Calculated properties

According to r²SCAN, the (10-1) surface of Mg2TaN3 [C2/m] has a surface ionization potential of 4.51 eV. According to r2SCAN+U, the (10-10) surface plane of Ca3Fe3SbSi2O14 [P321] (outermost layer O, subsurface Ca, from the bulk band edges) has a surface ionization potential of 7.66 eV. According to r²SCAN, the (101) surface plane of BiScO4 [P2/c] has a surface ionization potential of 6.00 eV. According to HSE, a 2D sheet of CaTlSCl (bilayer, 0° twist, Tl atop S) (remark: doubtful) has an ionization potential of 7.53 eV.